Calculated properties

When triclinic GaNbOCl5 (P-1) is calculated with DFT-r2SCAN, the cell volume V (16 atoms) is 470.2 Å³. We ran DFT-r2SCAN on Sr7V2H2O9 (Immm) and found that its cell volume V is 573.6 Å³, its number of atoms in the cell is 40 and its volume per atom is 14.34 Å³.